Calculated properties

According to r²SCAN+SOC, electrons as charge carriers in SrLaCuTe2S (Cmcm) (remark: The undoped crystal's own electrons and holes change the coefficient by 10 μV/K or more up to 10¹⁸ per cm³ at 900 K, and the second set's often at heavier doping and lower temperature too. Those values hang on the gap, and on giving electrons and holes the same relaxation time. r2SCAN usually makes a gap too narrow. HSE06 gives these bands a gap of 1.07 eV) has a maximum S²σ/τ at 300 K of 3.5 ×10¹⁰ W/(m K² s), a maximum S²σ/τ at 600 K of 9.5 ×10¹⁰ W/(m K² s) and a maximum S²σ/τ at 900 K of 17 ×10¹⁰ W/(m K² s).